Computed values

When ScNb2Pt9 (space group P4/mmm, no. 123) is calculated with DFT-r2SCAN, the imaginary part of the dielectric constant due to interband transitions at 3 eV is 34 and the imaginary part of the dielectric constant due to interband transitions at 5 eV is 8.3.
We ran DFT-r2SCAN on TaPd6Te (space group P4/mmm) and found that its imaginary part of the dielectric constant due to interband transitions at 3 eV is 20 and its imaginary part of the dielectric constant due to interband transitions at 5 eV is 8.2.
We ran DFT-r2SCAN on ordered YIn0.8Al0.2 (space group P4/mmm, no. 123) and found that its imaginary part of the dielectric constant due to interband transitions at 0.5 eV is 14, its imaginary part of the dielectric constant due to interband transitions at 0.75 eV is 19, its imaginary part of the dielectric constant due to interband transitions at 1 eV is 34, its imaginary part of the dielectric constant due to interband transitions at 1.25 eV is 41, its imaginary part of the dielectric constant due to interband transitions at 1.5 eV is 36 and its imaginary part of the dielectric constant due to interband transitions at 2 eV is 26.
We ran DFT-r2SCAN on VRh4Pt2 (space group C2/m, no. 12) and found that its imaginary part of the dielectric constant due to interband transitions at 0.5 eV is 222, its imaginary part of the dielectric constant due to interband transitions at 0.75 eV is 154, its imaginary part of the dielectric constant due to interband transitions at 1 eV is 106, its imaginary part of the dielectric constant due to interband transitions at 1.25 eV is 78, its imaginary part of the dielectric constant due to interband transitions at 1.5 eV is 69 and its imaginary part of the dielectric constant due to interband transitions at 2 eV is 38.
We ran DFT-r2SCAN on Y2AgIn2 (space group Amm2) and found that its imaginary part of the dielectric constant due to interband transitions at 3 eV is 16 and its imaginary part of the dielectric constant due to interband transitions at 5 eV is 7.2.
When Y2In9Sn (space group P4/mmm) is calculated with DFT-r2SCAN, the imaginary part of the dielectric constant due to interband transitions at 3 eV is 12 and the imaginary part of the dielectric constant due to interband transitions at 5 eV is 3.7.
We ran r²SCAN+rVV10 on BaAuBi3 (space group Pmn21, no. 31) and found that its imaginary part of the dielectric constant due to interband transitions at 0.5 eV is 52, its imaginary part of the dielectric constant due to interband transitions at 0.75 eV is 33, its imaginary part of the dielectric constant due to interband transitions at 1 eV is 34, its imaginary part of the dielectric constant due to interband transitions at 1.25 eV is 32, its imaginary part of the dielectric constant due to interband transitions at 1.5 eV is 25 and its imaginary part of the dielectric constant due to interband transitions at 2 eV is 20.
We ran DFT-r2SCAN on Y5Ir4Pd (space group P4/mmm) and found that its imaginary part of the dielectric constant due to interband transitions at 3 eV is 7.9 and its imaginary part of the dielectric constant due to interband transitions at 5 eV is 12.